Calculations on ScZrSi2 (space group Amm2, #38) with r2SCAN yield an abs(C_Q) for Zr of 6.33 MHz and a highest nuclear quadrupole resonance frequency of zirconium of 1.89 MHz.

With SG4, we obtain for InGaAsSb (space group Pmm2) a lowest q = 0 optical phonon frequency ν_opt (minus sign if imaginary) of 28.07 cm-1.

With r2SCAN with HSE06 band edges, we obtain for an interstitial H atom (H_i) in Sr2V2O7 (space group C2/m, #12) an unpaired electron count at charge +1 of 0.00, an unpaired electron count at charge 0 of 1 and an unpaired electron count at charge -1 of 0.00.

Calculations on Tl2Nb6VCl18 (space group R-3, #148) (evaluated at temperature T = 600 K) with r2SCAN+U yield a κ_L along a in a single 100 nm grain of 0.28 W/mK, an intragrain lattice thermal conductivity along b for a grain size of 100 nm of 0.28 W/mK and an intragranular κ_lat along the c axis (grain size 100 nm) of 0.34 W/mK.

Calculations on Al hopping between interstitial positions in TmNiAl4 (space group Cmcm, #63) (path: the easiest that leads in all three directions) with r2SCAN on a learned potential's paths yield a migration energy for three-dimensional diffusion of 2.36 eV.

Calculations on Hf-site Al (AlHf) in 1T-HfSe2 (space group P-3m1, #164) (at the allowed chemical potentials that minimize its formation energy) with r2SCAN+rVV10 with HSE06 band edges yield a formation energy (E_F = E_g/2) of 0.44 eV.

Calculations on Mg2HfZrN4 (space group P2/m, #10) (-1% (001) biaxial strain) with MGGAC yield a hole effective mass (harmonic mean over directions) of 0.506 m0.

Calculations on the (110) surface of Fe5Ga3 (space group Cmmm) (ending in half a plane of FeGa over FeGa and 2 Fe) with r2SCAN yield a μ_loc (topmost Fe atoms) of 2.88 μ_B.